Q: What does LDA give for hexagonal Al3FeZr2 in No. 194 (remark: not the ground state; doubtful)?
A: The total magnetic moment per atom is 0.00 Bohr magnetons per atom.

Task: estimate the r²SCAN+U result for monoclinic AlFeNa2O4 in No. 10.
Answer: total magnetic moment per atom 0.00 Bohr magnetons per atom

Q: What does r2SCAN give for monoclinic NpPbLi2S4 in No. 10?
A: The total magnetic moment per atom is 0.00 Bohr magnetons per atom.

Q: What does PBEsol give for a tetragonal PtCo2Rh(100) slab in No. 119 (t_film = 3.7 Å)?
A: The total magnetic moment per atom is 1.37 Bohr magnetons per atom.